First-principles data

crystal  symmetry  method  result
SrBeF4  P21/c  diffusion Monte Carlo on cohesion (with LDA's fixed nodes)  cohesive energy by diffusion Monte Carlo 5.43 eV per atom
NiPt4  I4/m  r²SCAN  density 19.16 g/cm³; energy above competing phases 33 meV/atom; cohesive energy 5.53 eV/atom; states at Fermi level 1.19 per eV per atom